First-principles data

We ran r²SCAN+rVV10, against HSE06's band edges on Ni in an interstitial position (Ni_i) in orthorhombic Ag2GeSe2S [#36] and found that its defect donor level below the conduction band edge is 0.70 eV and its depth of the defect's deepest level from the nearer band edge is 0.36 eV.
We ran a hydrogen-like model (on r²SCAN's band mass) on Mg in an interstitial position (Mg_i) in orthorhombic tantalum(V) nitride (remark: a hydrogen-like estimate) and found that its defect donor level below the conduction band edge is 0.00 eV and its depth of the defect's deepest level from the nearer band edge is 0.01 eV.
We ran r²SCAN, against HSE06's band edges on Cr in an interstitial position (Cr_i) in rhombohedral GaAl7O12 [#148] and found that its defect donor level below the conduction band edge is 1.02 eV, its E_A − E_V is 6.38 eV and its depth of the defect's deepest level from the nearer band edge is 3.68 eV.
We ran r²SCAN, against HSE06's band edges on O vacancy in calcite-type InBO3 [R-3c] and found that its defect donor level below the conduction band edge is 1.94 eV and its depth of the defect's deepest level from the nearer band edge is 1.94 eV.
When interstitial H in Ba3V2O8 [R-3m] is calculated with r²SCAN, against HSE06's band edges, the defect donor level below the conduction band edge is 1.30 eV, the E_A − E_V is 4.49 eV, the depth of the defect's deepest level from the nearer band edge is 1.30 eV and the formation energy of interstitial H⁺ with the Fermi level at the valence band maximum (H2 gas reference) is -2.27 eV.
When P in an interstitial position (P_i) in monoclinic K2Zn2O3 [#14] is calculated with r²SCAN, against HSE06's band edges, the defect donor level below the conduction band edge is 0.90 eV, the E_A − E_V is 2.28 eV and the depth of the defect's deepest level from the nearer band edge is 1.14 eV.
We ran r²SCAN+rVV10, against HSE06's band edges on Sb at the S position (Sb_S) in orthorhombic Ag2S3 [#43] and found that its defect donor level below the conduction band edge is 1.54 eV, its E_A − E_V is 0.37 eV, its depth of the defect's deepest level from the nearer band edge is 0.37 eV, its peak emission energy E_em of the defect is 1.18 eV and its classical carrier capture barrier ΔE_b is 2.18 eV.
We ran r²SCAN, against HSE06's band edges on Mn on Sc's site in Sc2S3 [Fddd] and found that its defect donor level below the conduction band edge is 1.32 eV, its E_A − E_V is 1.21 eV and its depth of the defect's deepest level from the nearer band edge is 0.78 eV.